Computed values

formula  symmetry  theory  result
N4Zr3  Pnma, no. 62  r2SCAN  volume of the unit cell (Z = 4) 347.8 Å³
AuBiH4  Cmmm, no. 65  PBE+D3(BJ)  cell volume V 152.7 Å³; number of formula units Z 2
Al23Ce4Ni6  C2/m, no. 12  r2SCAN  unit cell volume (Z = 2) 1099 Å³
ZrTa3Fe7Co  P3m1  r2SCAN  unit cell volume (12 atoms) 165.6 Å³
GdTl  P4/mmm  r2SCAN  cell volume (2 atoms) 54.84 Å³; volume per atom 27.42 Å³
Au2Si  Fm-3m, no. 225  r2SCAN  cell volume (Z = 4) 214.4 Å³; volume per atom 17.87 Å³
AsCdGePSn  P1, no. 1  HSE06  unit-cell volume (Z = 1) 120.4 Å³; volume per atom 24.09 Å³
C5Si3W2  P3m1, no. 156  MACE-MPA-0 (machine-learned potential)  volume of the conventional unit cell (10 atoms) 113.8 Å³
CoCuFe2  P4/mmm, no. 123  PET-OMat-S (machine-learned potential)  unit cell volume 46.02 Å³; number of formula units Z 1
CuTaTi  P4/nmm, no. 129  EAM (force field)  unit cell volume (6 atoms) 96.95 Å³
Co5FeSi2  P4/mmm, no. 123  r2SCAN  unit cell volume 85.84 Å³; number of atoms in the cell 8
CaGaSc  P4/nmm, no. 129  r2SCAN  unit cell volume 157.8 Å³; number of atoms in the cell 6; volume per atom 26.30 Å³